{"formula": "gallium vanadate (GaVO4)", "sg": "Cmcm, #63", "xc": "r2SCAN+U", "unit cell volume (24 atoms) [Å³]": 275.0}
{"formula": "MgCdHgZnTe4", "sg": "C2", "xc": "PET-OMat-S+D3(BJ) (machine-learned potential)", "volume of the unit cell [Å³]": 522.0, "number of formula units Z": 2}
{"formula": "ordered Sn0.5Ge0.25Si0.25", "sg": "C2/m, #12", "xc": "r2SCAN", "unit cell volume (16 atoms) [Å³]": 445.8, "volume per atom [Å³]": 27.86}
{"formula": "Gd2CuBi2", "sg": "P6_3mc, #186", "xc": "r2SCAN", "volume of the unit cell (Z = 2) [Å³]": 270.5, "volume per atom [Å³]": 27.05}
{"formula": "Y3Li4Ge4", "sg": "Immm", "xc": "r2SCAN", "unit-cell volume (22 atoms) [Å³]": 412.4}
{"formula": "Be3ZnSTeSe2", "sg": "Cm", "xc": "r2SCAN+rVV10", "conventional cell volume (16 atoms) [Å³]": 302.7}
{"formula": "SrMgOTe", "sg": "P6_3mc, #186", "xc": "PBEsol", "unit-cell volume (8 atoms) [Å³]": 193.2, "volume per atom [Å³]": 24.15}
{"formula": "Y2Pt3Si", "sg": "R-3m, #166", "xc": "r2SCAN", "conventional cell volume (hexagonal axes) [Å³]": 323.8, "number of formula units Z": 3}
{"formula": "ScPd2Al3", "sg": "P6/mmm, #191", "xc": "PET-OMat-S (machine-learned potential)", "cell volume V (6 atoms) [Å³]": 101.6}
{"formula": "Si3GeO8", "sg": "C2/m", "xc": "PBEsol", "unit cell volume [Å³]": 196.5, "number of atoms in the cell": 24}
{"formula": "B2 LuHg", "xc": "r2SCAN", "cell volume V (2 atoms) [Å³]": 47.59}
{"formula": "RbK3Ga4H4", "sg": "Pm, #6", "xc": "PBEsol", "volume of the unit cell [Å³]": 261.3, "number of formula units Z": 1}
{"formula": "PbBiO2F", "sg": "P-1, #2", "xc": "r2SCAN", "unit-cell volume [Å³]": 177.6, "number of formula units Z": 2}
{"formula": "fluorite cadmium fluoride", "xc": "RPBE", "volume of the conventional unit cell [Å³]": 173.2, "number of formula units Z": 4, "volume per atom [Å³]": 14.43}
{"formula": "chalcopyrite ZnGeAs2", "sg": "I-42d", "xc": "HSEsol", "unit cell volume [Å³]": 353.5, "number of atoms in the cell": 16, "volume per atom [Å³]": 22.09}
{"formula": "L21 Ni2TiSn", "xc": "OFR2", "unit-cell volume [Å³]": 221.0, "number of atoms in the cell": 16}
{"formula": "Sc6Os7Al16", "sg": "Fm-3m, #225", "xc": "r2SCAN+rVV10", "unit cell volume (116 atoms) [Å³]": 1869}
{"formula": "HfWO5", "sg": "I4mm, #107", "xc": "AM05", "conventional cell volume (Z = 2) [Å³]": 267.6}
{"formula": "LaAlGe2", "sg": "P-3m1, #164", "xc": "HSEsol", "unit-cell volume [Å³]": 178.8, "number of formula units Z": 2}
{"formula": "C17H12O4", "sg": "P-1", "xc": "r2SCAN+rVV10", "unit-cell volume (66 atoms) [Å³]": 634.3}
{"formula": "Ni3PtGeSi3", "sg": "Pm, #6", "xc": "PET-OMat-S (machine-learned potential)", "unit cell volume [Å³]": 106.8, "number of atoms in the cell": 8}
{"formula": "Zr2WAlN4", "sg": "Cm, #8", "xc": "PET-OMAD-S (machine-learned potential)", "unit-cell volume [Å³]": 174.7, "number of atoms in the cell": 16}
{"formula": "titanium dioxide (TiO2)", "sg": "Fd-3m, #227", "xc": "PET-OMat-S (machine-learned potential)", "unit-cell volume (Z = 8) [Å³]": 595.1}
{"formula": "europium iron garnet (Eu3Fe5O12)", "xc": "r2SCANh", "unit cell volume (160 atoms) [Å³]": 1936}
{"formula": "Ba4PbTeSe4", "sg": "I4/m, #87", "xc": "PET-OMAD-S (machine-learned potential)", "unit cell volume (20 atoms) [Å³]": 704.6}
{"formula": "nickel germanide (NiGe)", "sg": "Pm-3m, #221", "xc": "LDA", "volume of the unit cell (2 atoms) [Å³]": 24.65, "volume per atom [Å³]": 12.33}
{"formula": "PbHg6Cd11Se6S12", "sg": "P1, #1", "xc": "r2SCAN+rVV10", "conventional cell volume [Å³]": 959.8, "number of formula units Z": 1}
{"formula": "CaFe2NpO6", "sg": "P1, #1", "xc": "r2SCAN+U", "cell volume V [Å³]": 127.5, "number of formula units Z": 1}
{"formula": "half-Heusler ScPtSb", "sg": "F-43m, #216", "xc": "MACE-MPA-0 (machine-learned potential)", "conventional cell volume [Å³]": 259.2, "number of atoms in the cell": 12}
{"formula": "Na2Ti8RuVO22", "sg": "P1, #1", "xc": "r2SCAN+U", "volume of the conventional unit cell (34 atoms) [Å³]": 370.3}
{"formula": "perovskite potassium magnesium fluoride", "xc": "vdW-DF2", "unit-cell volume (Z = 1) [Å³]": 66.85}
{"formula": "CaGaAlSe4", "sg": "P4/nbm, #125", "xc": "r2SCAN", "volume of the conventional unit cell [Å³]": 353.6, "number of formula units Z": 2}